Simulation summary

Formula & Space group & Theory & Unit cell volume [Å³] & Number of atoms in the cell \\
\hline
Na3AlP2 & I-42d & r²SCAN & 502.8 & 24 \\
Ga7AlP3As5 & Cm & MACE-MPA-0 (machine-learned potential) & 720.5 & 32 \\